Calculated properties

Compound, Symmetry, Case, Theory, Remark, Result
FeSr2TeO6, P-1, -, r2SCAN+U, -, single-crystal elastic constant C24 8.0 GPa; single-crystal elastic constant C25 -7.8 GPa; single-crystal elastic constant C26 -4.0 GPa; single-crystal elastic constant C34 15.1 GPa; single-crystal elastic constant C35 -11.0 GPa; single-crystal elastic constant C36 -6.9 GPa
bixbyite Gd2O3 (110) deposited on trigonal HfS2 (0001), -, -, r2SCAN+rVV10 with HSE06 band edges, 4f levels left out, valence band offset E_v(Gd2O3) − E_v(HfS2) 0.55 eV; conduction band offset E_c(Gd2O3) − E_c(HfS2) 4.10 eV
LaSbO4, P2_1/c, -, DFT-HSE06, -, computed min. direct gap 4.09 eV; computed SOC-corrected band gap 4.05 eV; computed direct band gap with SOC 4.09 eV
MnZn2, I4/mmm, -, DFT-r2SCAN, -, mean imaginary part of the interband dielectric function from 800 to 2500 nm 16
Ga2MgTe4, I-4, negative charge carriers (e⁻), r2SCAN + spin-orbit coupling, -, (S²σ/τ)_max at T = 300 K subject to abs(S) ≥ 100 μV/K 6.6 ×10¹⁰ W/(m K² s); (S²σ/τ)_max at T = 600 K subject to abs(S) ≥ 100 μV/K 31 ×10¹⁰ W/(m K² s)
Mo2ZrHf3N6, P-6m2, -, MACE-MPA-0 (machine-learned potential), -, incompressibility 255 GPa
WYN3, C2/c, negative charge carriers (e⁻), HSE06 + spin-orbit coupling, -, (PF/τ)_max (300 K) 15 ×10¹⁰ W/(m K² s); (PF/τ)_max (600 K) 22 ×10¹⁰ W/(m K² s); (PF/τ)_max (900 K) 26 ×10¹⁰ W/(m K² s)
PtLaMg, P31m, -, DFT-PBEsol, -, D(E) averaged from about 0.4 eV below to about 0.4 eV above E_F 0.709 states/eV per atom
PaNaRb2S4, P2/m, -, r2SCAN+rVV10, -, ΔE_hull 20 meV atom⁻¹; cohesive energy 4.43 eV per atom; density 4.15 g/cm3; spin-orbit-corrected formation energy per atom -1.697 eV per atom
ZnCdSe2 (10-12), P3m1, "outermost layer half a plane of Se, subsurface CdSe, from the bulk band edges", DFT-HSE06, -, surface ionization potential (IP) 6.5 eV
LiErSn, P63mc, -, DFT-r2SCAN, 4f levels left out, computed SOC-corrected band gap 0.00 eV
Pb3BaO4, I4mm, -0.75% axial strain in the [100] direction, SevenNet-0 (machine-learned potential), -, volume per atom 21 Å³/atom